Calculated properties

G0W0@r2SCAN run on ZrPbO₃ (Pbam) finished: theoretical band gap by G0W0 = 4.21 eV